Calculated properties

At the PBEsol+DMFT level, Zr₄RuAlC₂(112̄0) surface (space group P6̄m2) (film 4.9 angstroms in thickness) shows an electronic specific heat coefficient Cel/T of 18.312 mJ/(mol K²).
According to PBEsol+DMFT, Cu₃Pt₂Ni (space group P3m1) has an electronic specific heat coefficient Cel/T of 20.892 mJ/(mol K²).
According to PBEsol+DMFT, W₂MoCrN₄(112̄0) surface (space group P6̄m2) (film 4.2 angstroms in thickness) has an electronic specific heat coefficient Cel/T of 10.440 mJ/(mol K²).
According to PBEsol+DMFT, FeCo₅ (space group P4/mmm) has an electronic specific heat coefficient Cel/T of 76.14 mJ/(mol K²).
At the PBEsol+DMFT level, W₂Mo₂CrC₅ (space group Pm) (Amm2 chemical order, 0% hetero-pairs) shows an electronic specific heat coefficient Cel/T of 5.08 mJ/(mol K²).
At the PBEsol+DMFT level, Ni₃Li₃Ga₂ (space group Pmmm) shows an electronic specific heat coefficient Cel/T of 8.360 mJ/(mol K²).
At the PBEsol+DMFT level, ScTiFeRe₃ (space group R3m) shows an electronic specific heat coefficient Cel/T of 33.828 mJ/(mol K²).
At the PBEsol+DMFT level, Sr2CaCo3Si6 (space group C2/m) shows an electronic specific heat coefficient Cel/T of 29.60 mJ/(mol K²).
At the PBEsol+DMFT level, Ti₂Co₆B (space group Fm3̄m) shows an electronic specific heat coefficient Cel/T of 30.753 mJ/(mol K²).
At the PBEsol+DMFT level, Ti₆O (space group P3̄1m) shows an electronic specific heat coefficient Cel/T of 13.552 mJ/(mol K²).
According to PBEsol+DMFT, La₄Pd₃O₈ (space group I4/mmm) ((001) plane strained biaxially by -0.8%) has an electronic specific heat coefficient Cel/T of 11.08 mJ/(mol K²).
According to PBEsol+DMFT, anti-CdI2-type Ti2O (space group P-3m1) (+3% shear strain between [11-20] and [1-100]) has an electronic specific heat coefficient Cel/T of 3.102 mJ/(mol K²).
According to PBEsol+DMFT, Pt₃Ni₄ (space group R3̄m) has an electronic specific heat coefficient Cel/T of 98.14 mJ/(mol K²).
According to PBEsol+DMFT, L21 TaCo₂Ga has an electronic specific heat coefficient Cel/T of 21.736 mJ/(mol K²).
At the PBEsol+DMFT level, Pt₂Rh₂CuAl₃ (space group Pmmm) (superlattice, 1/1 stacking) shows an electronic specific heat coefficient Cel/T of 4.656 mJ/(mol K²).
At the PBEsol+DMFT level, ordered Ta₀.₅Nb₀.₅Co₂Al₃ (space group I4/mmm) shows an electronic specific heat coefficient Cel/T of 10.872 mJ/(mol K²).
At the PBEsol+DMFT level, Ti₆SiAs (space group Pm3̄) shows an electronic specific heat coefficient Cel/T of 34.064 mJ/(mol K²).
According to PBEsol+DMFT, Co₃B₂ (space group P4/mbm) (pressure: 6 GPa) has an electronic specific heat coefficient Cel/T of 20.620 mJ/(mol K²).
At the PBEsol+DMFT level, Ru₂C (space group Pnnm) (using the Co₂C cell parameters) shows an electronic specific heat coefficient Cel/T of 6.678 mJ/(mol K²).
At the PBEsol+DMFT level, Ta₂MoPd(110) surface (space group P4/mmm) (film 4.6 angstroms in thickness) shows an electronic specific heat coefficient Cel/T of 9.404 mJ/(mol K²).
According to PBEsol+DMFT, WRhPt (space group Imm2) has an electronic specific heat coefficient Cel/T of 4.077 mJ/(mol K²).
According to PBEsol+DMFT, Ta₄FeP (space group P4/mcc) ((001) plane strained biaxially by -2.4%) has an electronic specific heat coefficient Cel/T of 14.706 mJ/(mol K²).
According to PBEsol+DMFT, Co₄CuAgAl₂ (space group Cmmm) ((001) plane strained biaxially by +1.5%) has an electronic specific heat coefficient Cel/T of 111.76 mJ/(mol K²).
At the PBEsol+DMFT level, Sc₃TiO₂ (space group P6₃/mmc) (pressure: 6 GPa) shows an electronic specific heat coefficient Cel/T of 7.764 mJ/(mol K²).